First-principles data

HSE06 predicts that Zn$_{2}$YSnN in P4/mmm (in the Mg$_{2}$YSnN lattice) has an average DOS within approximately ±0.2 eV of the Fermi level of 0.105 states/eV per atom.

r2SCAN predicts that Pd$_{2}$ZnIn$_{2}$ in P$\bar{3}$m1 has a DOS at the Fermi level of 0.29 per eV per atom.

r²SCAN+rVV10 gives Li2S2O6·2H2O in Pnma a bulk modulus B$_{0}$ of 33 GPa.

r2SCAN gives Ruddlesden-Popper Sr$_{3}$Cr$_{2}$O$_{7}$ a Neel temperature of 187 K, a mean-field critical temperature of 333 K, a Weiss temperature of -259 K, a spin-wave bandwidth of 104 meV and a largest spin-wave velocity of 33 km/s.

r²SCAN+rVV10 gives Ni$_{2}$Au$_{2}$Se$_{5}$ in R$\bar{3}$m a ΔE$_{f}$ of -0.13 eV per atom.

r2SCAN predicts that alpha-AgGaO2 in R-3m has a phonon cut-off frequency ν$_{max}$ of 699 cm⁻¹, a frequency of the uppermost LO branch as q → 0 of 687 cm⁻¹, a mean vibrational frequency of 325 cm⁻¹, a first-moment Debye temperature of 623 K, a widest gap in the phonon density of states of 14 cm⁻¹ and an energy of zero-point lattice vibrations of 60.4 meV atom⁻¹.

rVV10 gives HfSnS4 in P3m1 (+4.5% uniaxial strain along [1-100]) a min. optical phonon freq. at Γ (imag. as negative) of 21.09 cm⁻¹.

PET-OMat-S (machine-learned potential) predicts that CaCdBr$_{2}$ in R$\bar{3}$m (remark: doubtful: it relaxed to a cell whose proportions differ from the given one's by over 8%; without LO-TO splitting) has a highest phonon wavenumber at q = 0 (without LO–TO splitting) of 227 cm⁻¹.

r2SCAN gives Na3Cd2IrO6 in C2/m a magnetic moment of 0.00 μB per atom.

r2SCAN predicts that LaNiCuAl$_{5}$ in Imm2 has a La 5d partial density of states at the Fermi level per eV per La atom of 0.54, a La 4f partial density of states at the Fermi level per eV per La atom of 0.087, a Ni 3d partial density of states at the Fermi level per eV per Ni atom of 0.26, a Cu 3d partial density of states at the Fermi level per eV per Cu atom of 0.079 and an Al 3p partial density of states at the Fermi level per eV per Al atom of 0.21.

HSE06 gives Ba$_{3}$Sb$_{2}$O$_{8}$ in R$\bar{3}$m (+2.4% biaxial (0001) strain at constant perpendicular cell length) an average nearest-neighbor distance of 2.047 angstrom, a shortest center-to-vertex distance in the Sb coordination polyhedron of 1.865 angstrom and a maximum distance from Sb to its first-shell neighbors of 1.883 angstrom.

r2SCAN predicts that Ir$_{2}$Si in Fm$\bar{3}$m has a 11 component of the elastic stiffness tensor in Voigt notation of 483 GPa, a 12 component of the elastic stiffness tensor in Voigt notation of 173 GPa and a 44 component of the elastic stiffness tensor in Voigt notation of 40.6 GPa.

r²SCAN+U predicts that Pu2Br3F in C2/m has a d$_{NN}$(Pu–F) of 2.49 angstrom and a d$_{NN}$(Pu–Br) of 3.06 angstrom.

r2SCAN predicts that Ta$_{8}$WMo$_{2}$ in C2/m has an energy width ΔE of the hyperbolic window of 0.00 eV and an average interband ε₂ between 800 and 2500 nm of 40.

PBEsol+DMFT at 600 K with a fixed double counting predicts that Ti$_{2}$V in P$\bar{3}$m1 has a proportion of states on the magnetic ions at the poorer edge of the DMFT band gap, defined as 0 if the gap is absent or set by a broad band of 0.00 %.

r²SCAN+rVV10 predicts that a film of Ta$_{2}$N (10$\bar{1}$0) on Na$_{2}$PtO$_{2}$ (011) (remark: this method failed a lab check: work of separation) has an ideal work of separation (W$_{sep}$) of 2.11 J/m2.

r²SCAN+U predicts that CrSb$_{3}$(PO$_{4}$)$_{6}$ in R3 has an average frequency weighted by the Cr partial VDOS of 324 cm⁻¹, an average frequency weighted by the Sb partial VDOS of 248 cm⁻¹, an average frequency weighted by the P partial VDOS of 653 cm⁻¹ and an average frequency weighted by the O partial VDOS of 525 cm⁻¹.

rev-vdW-DF2 predicts that aluminum monoselenide in C2/m has a volume per atom of 26.0 A^3/atom.

SevenNet-l3i5 (machine-learned potential) predicts that Cd$_{4}$HgZnTe$_{6}$ in P3m1 has a min. optical phonon freq. at Γ (imag. as negative) of 17.10 cm⁻¹.

r²SCAN+rVV10 with HSE06 band edges gives the CuNbO$_{3}$ (021)/PtS$_{2}$ (0001) heterojunction a VBM of CuNbO$_{3}$ relative to PtS$_{2}$ of -0.447 eV and a CBM of CuNbO$_{3}$ relative to PtS$_{2}$ of 0.594 eV.

r2SCAN predicts that Ca$_{2}$AgRh$_{3}$O$_{8}$ in R3m has a mean vibrational frequency of 351 cm⁻¹, a first-moment Debye temperature of 673 K, a widest gap in the phonon density of states of 0 cm⁻¹, an energy of zero-point lattice vibrations of 65.2 meV atom⁻¹ and an isochoric specific heat capacity (298 K) of 0.431 J/(g K).

r2SCAN gives Ag2Zn2AlGaTe6 in P1 (at 1.5 GPa) (remark: without LO-TO splitting) a highest phonon wavenumber at q = 0 (without LO–TO splitting) of 335 cm⁻¹.

r²SCAN + spin-orbit coupling predicts that electrons in the conduction band of zinc indium telluride in I$\bar{4}$ has a maximum S²σ/τ at 300 K for abs(S) ≥ 100 μV/K of 7.3 ×10¹⁰ W/(m K² s) and a maximum S²σ/τ at 600 K for abs(S) ≥ 100 μV/K of 35 ×10¹⁰ W/(m K² s).

r²SCAN+rVV10 gives Rb$_{3}$Ce$_{2}$BiSe$_{6}$ in C2/m a magnetic moment of 0.00 μB per atom.

LDA+U predicts that LiBTiO$_{4}$ in I$\bar{4}$ has a calculated electronic band gap of 4.19 eV.

r2SCAN gives Sc$_{3}$GaCN in P$\bar{3}$m1 an imaginary part of the interband dielectric function at 3 eV of 6.9 and an imaginary part of the interband dielectric function at 5 eV of 7.3.

r2SCAN predicts that ScCoCuSi$_{2}$ in I$\bar{4}$m2 has a Si 3p orbital occupancy per atom of 3.3 and a Si 3p-band center vs. E$_{F}$ (occupied states) of -3.96 eV.

r2SCAN predicts that Y$_{4}$IrPd$_{3}$ in Pmm2 has a volume per atom of 22.0 A^3/atom.

r²SCAN+rVV10 with HSE06 band edges predicts that a Pr-on-Rb antisite defect in Rb$_{3}$Pr$_{3}$P$_{4}$S$_{16}$ in P$\bar{1}$ (2i, frac. coords. 0.23 0.42 0.65, growth conditions minimizing the defect's E$_{form}$) (remark: further charges may be stable) has a formation energy with the Fermi level at midgap of 1.90 eV.

r²SCAN with HSE06 band edges gives Li incorporated on the Mg sublattice in MgAl$_{2}$SiN$_{4}$ in I$\bar{4}$2m (growth conditions giving the lowest defect formation energy) (remark: further charges may be stable) an E$_{f}$(q = 0, E$_{F}$ = E$_{VBM}$) of 1.94 eV and an E$_{f}$(q = -1, E$_{F}$ = E$_{VBM}$) of 3.33 eV.

r2SCAN predicts that Rb$_{3}$Nb$_{3}$O$_{6}$(BO$_{3}$)$_{2}$ in P31m has a VB1–VB2 splitting of 0.00 eV.

PBEsol+DMFT gives VPt$_{2}$Se$_{6}$ in P$\bar{3}$m1 a maximum PM-phase persistent d-shell moment of 1.460 Bohr magnetons, a maximum equal-time d-shell moment of 2.192 Bohr magnetons and a quasiparticle mass enhancement of 2.193.